r2SCAN meta-GGA gives AlBNP (Pmc2$_{1}$) a conventional cell volume (Z = 2) of 92.44 Å³.
r2SCAN meta-GGA predicts that Mn$_{2}$O$_{3}$ (R$\bar{3}$) has a conventional cell volume (hexagonal axes, Z = 6) of 303.6 Å³.